Simulation summary

According to r²SCAN+U, the (001) surface of Ni4Nb2O9 (Pbcn) (ending in half a plane of Ni over O, O, O, Nb, Ni, 3 O, Ni, Nb, O, O, O and 2 Ni) has an empty surface states below conduction bottom of 1.31 eV and a tensile surface stress averaged over directions of -2.4 N/m.
According to r²SCAN+rVV10, monoclinic NiRh3Se8 (No. 12) has a states at the Fermi level per eV per atom of its element (Ni 3d) of 0.18, a states at the Fermi level per eV per atom of its element (Rh 4d) of 0.44 and a states at the Fermi level per eV per atom of its element (Se 4p) of 0.48.
According to r²SCAN+rVV10, cubic Fr2CuScCl6 (No. 225) has a mean Bader charge (Fr) of 0.88 e, a mean Bader charge (Cu) of 0.74 e, a mean Bader charge (Sc) of 1.99 e and a mean Bader charge (Cl) of -0.75 e.
At the PBEsol with spin–orbit coupling level, Y2AgAu3Al4 (P-4m2) shows a superconducting gap of 0.037 meV, a London penetration depth of 48 nm, a coherence length of 2400 nm, a Sommerfeld coefficient with phonon enhancement of 15 mJ/(K² mol of formula units), a states of both spins at Fermi level of 0.46 per eV per atom and a plasma energy of 4.9 eV.
At the HSE level, orthorhombic CsGdSiS4 (No. 19) shows a theoretical band gap of 3.9 eV.
According to r²SCAN with spin–orbit coupling, monoclinic Bi2SnF8 (No. 12) has a r2SCAN gap with the coupling of 3.83 eV.
At the r²SCAN level, La5In2Ge (Pbam) (remark: metallic, and in good metals electrons carry most of the heat) shows a bulk over shear modulus of 2.04, a longitudinal sound speed of 3.32 km/s, a transverse sound speed of 1.81 km/s, a mean sound speed of 2.02 km/s, a Debye temperature of 190 K and a minimum lattice thermal conductivity of 0.38 W/(m K).
According to r²SCAN+U, monoclinic Y2MnCrO6(010) (No. 14) (terminated by 2 O, with Y, pattern: 1 of 2 that end so beneath) has a tensile surface stress averaged over directions of 0.0 N/m.
At the r²SCAN+U+rVV10 level, monoclinic TlFeScCl6 (No. 5) shows a nearest neighbours (Fe–Cl) of 2.48 Å, a nearest neighbours (Sc–Cl) of 2.48 Å and a nearest neighbours (Tl–Cl) of 3.14 Å.
At the r²SCAN level, tetragonal YSc2GaO (No. 123) shows a states at the Fermi level of 0.67 per eV per atom.
According to HSE06+BSE, tetragonal Ga2S2Te (No. 109) ([100] axis strained uniaxially by +1%) has a binding energy of the lowest direct exciton of 0.371 eV and a refractive index at 589 nm with excitons of 2.734.
According to HISS, tetragonal Zr4N2O5 (No. 108) has an electron effective mass of 0.77 electron masses.
At the r²SCAN+rVV10 level, monoclinic Tl2BaPuBr8 (No. 10) shows an energy above hull of 81 meV/atom, a cohesive energy of 3.44 eV/atom, a density of 5.55 g/cm³ and a formation energy with spin-orbit coupling of -1.543 eV/atom.
According to r²SCAN+rVV10, orthorhombic BaLaAgS3 (No. 62) has an electron effective mass of 1.10 electron masses.
At the r²SCAN with spin–orbit coupling level, FeOCl-type TiNI (remark: The undoped crystal's own electrons and holes change the coefficient by 10 μV/K or more up to 10¹⁹ per cm³ at 300 K, up to 10²⁰ at 600 K and up to 10²⁰ at 900 K, and the second set's often at heavier doping and lower temperature too. Those values, of which some even have their sign reversed, hang on the gap, and on giving electrons and holes the same relaxation time. r2SCAN usually makes a gap too narrow. HSE06 gives these bands a gap of 0.47 eV) shows a undoped conductivity over relaxation time (300 K) of 1.1 ×10¹⁸ per Ω m s, a undoped conductivity over relaxation time (600 K) of 2.9 ×10¹⁸ per Ω m s and a undoped conductivity over relaxation time (900 K) of 5.5 ×10¹⁸ per Ω m s.
At the r²SCAN+rVV10 and r²SCAN level, rhombohedral CaLaAsTe (No. 160) shows an electron Frohlich coupling of 0.889, an electron polaron binding of 23 meV, an electron polaron mass of 0.44 m_e, a hole Frohlich coupling of 1.07, a hole polaron binding of 27 meV and a hole polaron mass of 0.75 m_e.
According to r²SCAN, Pd15Cu4Ag (P4/mmm) has a theoretical band gap of 0.0 eV.
At the r²SCAN with spin–orbit coupling level, hole carriers in cubic K2LiAlF6 (No. 225) shows a Seebeck coefficient at 600 K (doping 1e+18 per cm³) of 869 μV/K, a Seebeck coefficient at 600 K (doping 1e+19 per cm³) of 671 μV/K, a Seebeck coefficient at 600 K (doping 1e+20 per cm³) of 472 μV/K and a Seebeck coefficient at 600 K (doping 1e+21 per cm³) of 273 μV/K.
According to GGA-PBEsol, tetragonal Hf3Te (No. 82) has a volume of 21 Å³ per atom.
According to r²SCAN, orthorhombic Pt7InB2 (No. 21) has a colour CIELAB (L*) of 79, a colour CIELAB (a*) of -1, a colour CIELAB (b*) of 4 and a colour CIELAB (C*) of 4.
According to r²SCAN, CePu2N4 (Fd-3m) has a formation energy of -1.4 eV per atom.
According to HSE06 with spin–orbit coupling, hole carriers in half-Heusler TiIrAs has a highest power factor over relaxation time (with a coefficient of at least 100 microvolt per K, 300 K) of 8.3 ×10¹⁰ W/(m K² s).
At the r²SCAN level, cubic BaSrPd4 (No. 216) shows a wavelength (dip in reflectance) of 660 nm and a reflectance (dip in reflectance) of 51 %.
According to r²SCAN with spin–orbit coupling, tetragonal AgGaSnTe4 (No. 82) (remark: The undoped crystal's own electrons and holes change the coefficient by 10 μV/K or more up to 10¹⁹ per cm³ at 900 K, and the second set's often at heavier doping and lower temperature too. Those values hang on the gap, and on giving electrons and holes the same relaxation time. r2SCAN usually makes a gap too narrow. HSE06 gives these bands a gap of 0.96 eV) has a undoped Seebeck coefficient with scattering by density of states (300 K) of 536 μV/K, a undoped Seebeck coefficient with scattering by density of states (600 K) of 96 μV/K and a undoped Seebeck coefficient with scattering by density of states (900 K) of -3 μV/K.